Fe2AlO4 spinel(111) surface, outermost layer a half layer of Fe, subsurface Al
functional: r²SCAN
outer atoms move out from slab middle (Fe): -0.30 Å